DFT results

Fe2O(SO4)2·8H2O [P-1]; r2SCAN+U; bulk modulus B: 15 GPa
Sr3GaSn2 [Pnma]; DFT-r2SCAN; density of states at the Fermi energy: 0.52 per eV per atom
Nb5Ru [P4/mmm], -0.8% uniaxial strain along [100]; DFT-PBEsol; lowest ω_opt(Γ) (< 0 if imaginary): 79.53 cm⁻¹
Gd2(CN2)NBr [Cmmm]; DFT-r2SCAN; density-of-states mass of conduction electrons: 0.87 m_0; effective density of states in the conduction band at 300 K: 2e+19 cm^-3; energy difference from the first conduction band to the next with the same spin: 0.41 eV; hole mass: 1.5 m_0; effective hole mass for density of states calculations: 1.9 m_0; valence band effective density of states Nv at 300 K: 6.4e+19 cm^-3
LiSrGaN2 [C2/m], site: Sr1; an estimate of Ce³⁺'s light (r2SCAN+U ΔSCF and a learned potential's force constants, scaled to measurement); estimated Ce³⁺ 5d→4f emission energy: 2.48 eV
Y3TaO7 [C2221], magnesium-for-yttrium substitution, site 8c at 0.23 0.27 0.26, in the growth that favours it most; r2SCAN with HSE06 band edges (remark: further charges may be stable); defect formation energy of the +3 charge state for EF at the valence band edge: -0.63 eV; defect formation energy of the +2 charge state for EF at the valence band edge: -0.08 eV; defect formation energy of the +1 charge state for EF at the valence band edge: 0.91 eV; defect formation energy of the -1 charge state for EF at the valence band edge: 3.03 eV
Hf4C2SbP [P-6m2]; DFT-r2SCAN; density of states at the Fermi energy: 0.48 per eV per atom
WCo8 [I4/mmm]; DFT-r2SCAN; CIELAB lightness L*: 83; a* coordinate in CIELAB color space: 2; colour coordinate b*: 2; CIELAB chroma C*: 2